According to r²SCAN+rVV10, BaTiSe3 in Cmc21 has an interband ε2 (3 eV) of 7.9 and an interband ε2 (5 eV) of 6.7.
At the DFT-r2SCAN level, MgAg5 in Cmmm shows an interband ε2 (0.5 eV) of 56, an interband ε2 (0.75 eV) of 15, an interband ε2 (1 eV) of 6.5, an interband ε2 (1.25 eV) of 3.9, an interband ε2 (1.5 eV) of 2.4 and an interband ε2 (2 eV) of 1.1.
According to DFT-r2SCAN, Zr3Ni8Pt in R3m has an interband ε2 (0.5 eV) of 112, an interband ε2 (0.75 eV) of 69, an interband ε2 (1 eV) of 57, an interband ε2 (1.25 eV) of 50, an interband ε2 (1.5 eV) of 44 and an interband ε2 (2 eV) of 26.
According to r²SCAN+rVV10, Ir3La8PtTe4 in R-3m, no. 166 has an interband ε2 (0.5 eV) of 8.2, an interband ε2 (0.75 eV) of 8.6, an interband ε2 (1 eV) of 8.4, an interband ε2 (1.25 eV) of 8.9, an interband ε2 (1.5 eV) of 6.5 and an interband ε2 (2 eV) of 5.8.